Simulation summary

When AgBrCl (P-1, No. 2) is calculated with LDA, the cell volume V (Z = 2) is 142.1 Å³. We ran r²SCAN on UNi (I213) and found that its unit-cell volume (16 atoms) is 255.5 Å³. We ran MACE-MPA-0+D3(BJ) (machine-learned potential) on Sc2InN3 (I4/mmm, No. 139) and found that its cell volume V is 140.5 Å³, its number of atoms in the cell is 12 and its volume per atom is 11.71 Å³. We ran r2SCAN+rVV10 on MnVTe3 (P21/m) and found that its cell volume V (Z = 2) is 252.7 Å³. We ran r²SCAN on Dy3Pt5Ga6 (Immm, No. 71) and found that its unit cell volume (Z = 2) is 495.6 Å³ and its volume per atom is 17.70 Å³. When TiMoCo4 (Pmma, No. 51) is calculated with PET-OMat-S (machine-learned potential), the cell volume V (Z = 2) is 145.2 Å³. We ran r²SCAN on Cu3Nb2O8 (P-1, No. 2) and found that its unit-cell volume is 149.5 Å³ and its number of formula units Z is 1. We ran r²SCAN on Ir2CuZn5 (I4/mmm, No. 139) and found that its cell volume is 212.6 Å³ and its number of atoms in the cell is 16.